Simulation summary

* Cu2SiSe3 in Cc: GGA-PBEsol unit-cell volume (Z = 4) 485.5 Å³
* AuRbH2 in R-3m: r²SCAN unit cell volume (hexagonal axes, Z = 3) 297.5 Å³
* WCoP in Pnma: LDA unit cell volume (12 atoms) 140.2 Å³, volume per atom 11.68 Å³
* LiWO3(OH)·H2O in P21: r2SCAN+rVV10 cell volume (Z = 2) 189.0 Å³
* K3Zn8Sb6As2 in I4/mmm: r2SCAN+rVV10 conventional cell volume (38 atoms) 944.7 Å³, volume per atom 24.86 Å³
* ReFeCo in P3m1: r²SCAN (remark: doubtful) cell volume V (3 atoms) 38.49 Å³, volume per atom 12.83 Å³
* fergusonite LaNbO4 in C2/c: GGA-PBEsol cell volume 325.1 Å³, number of atoms in the cell 24, volume per atom 13.55 Å³
* Cu4PtTa in F-43m: r²SCAN cell volume V 306.1 Å³, number of atoms in the cell 24
* Si3C2Sn in P3m1: PET-OMat-S (machine-learned potential) unit-cell volume 95.53 Å³, number of formula units Z 1
* SnBeF6 in R-3: r²SCAN unit cell volume (hexagonal axes) 263.3 Å³, number of atoms in the cell 24
* ZrTiN2 in P-6m2: GGA-PBE volume of the unit cell 43.86 Å³, number of formula units Z 1
* anatase (titanium dioxide): GGA-PBEsol conventional cell volume (Z = 4) 136.2 Å³
* As4SeS3Br4 in Cm: r2SCAN+D3(BJ) unit cell volume 632.3 Å³, number of atoms in the cell 24
* NiPtCo in P3m1: EAM (force field) cell volume (Z = 1) 36.64 Å³
* RhTa in Pmma: PET-OMAD-S (machine-learned potential) unit cell volume (Z = 2) 61.65 Å³, volume per atom 15.41 Å³
* In3Ca8 in P-1: r²SCAN unit cell volume (Z = 2) 732.6 Å³
* NbTlOBr4 in P4: r2SCAN+rVV10 cell volume 202.2 Å³, number of atoms in the cell 7, volume per atom 28.89 Å³
* SnMgP2 in P-4m2: r2SCAN+rVV10 unit-cell volume (Z = 1) 98.56 Å³
* scandium monoxide in P63/mmc: r²SCAN unit-cell volume (4 atoms) 44.20 Å³
* Sn3SiGe4 in P-43m: HSE06 conventional cell volume (8 atoms) 213.6 Å³
* CoNiSb2S2 in P21: r²SCAN unit cell volume (Z = 2) 205.7 Å³
* LaPtNiZn in R3m: PET-OMat-S (machine-learned potential) volume of the conventional unit cell (hexagonal axes) 238.0 Å³, number of formula units Z 3
* brannerite-type zinc metavanadate: r²SCAN unit cell volume 200.3 Å³, number of atoms in the cell 18
* Sn2HgCaP2 in P-3m1: r2SCAN+rVV10 unit cell volume (6 atoms) 148.7 Å³